compound & space group & case & functional & result \\
\hline
ordered Hg$_{0.5}$Cd$_{0.5}$Te & Pmn2$_1$, orthorhombic & point defect Li$_{Hg}$, growth conditions most conducive to defect formation & r2SCAN+rVV10 with HSE06 band edges & defect formation energy at the valence band maximum (q = +1) 0.98 eV; defect formation energy at the valence band maximum (q = 0) 0.59 eV; defect formation energy at the valence band maximum (q = -1) 0.63 eV \\
monoclinic AlWO$_4$(20$\bar{1}$) with an orthorhombic Zn$_2$SnO$_4$(001) [spinel (100)] overlayer & - & - & r2SCAN+rVV10 & minimum atom–atom distance between film and substrate 2.14 Å \\
La6IrO12 & R-3 & - & r2SCAN & electric field gradient V$_{zz}$ at La -19.7 ×10²¹ V/m²; η$_Q$(La) 0.56; abs(C$_Q$) for La 98.2 MHz; position of the highest-frequency peak in the lanthanum NQR spectrum 20.4 MHz \\
CaHgO2 & R-3m & compare: mixture & PBEsol & volume calculated with the PBEsol functional 16.99 Å³ per atom; PBEsol formation enthalpy ΔH$_f$ at 0 K -1.814 eV atom⁻¹ \\
CuGeO$_3$ & P2$_1$/c, monoclinic & - & r2SCAN & electric field gradient V$_{zz}$ at Ge 3.48 ×10²¹ V/m²; η$_Q$(Ge) 0.26; abs(C$_Q$) for Ge 16.5 MHz; position of the highest-frequency peak in the germanium NQR spectrum 2.73 MHz \\
RbK2I3 & No. 164 & - & SevenNet-l3i5+D3(BJ) (machine-learned potential) & lowest zone-center optical phonon frequency (negative if imaginary) 40.68 cm-1 \\
FeCo2PdN & P4/mmm & +3.38% shear strain between [110] and [001] & OFR2 & magnetic moment per atom 1.24 Bohr magnetons per atom \\
CsRbPb2F6 & Amm2 & - & r2SCAN shifted to the HSE06 gap & direct optical absorption onset E$_{onset}$ at 1 μm⁻¹ 4.97 eV; calculated absorption onset relative to the band gap 0.36 eV; direct optical absorption onset E$_{onset}$ at 10 μm⁻¹ 5.40 eV; direct optical absorption coefficient α at λ = 589 nm 0.00 per μm; limiting efficiency of a 0.5-micrometre-thick solar cell based on the direct absorption spectrum 0.0 % \\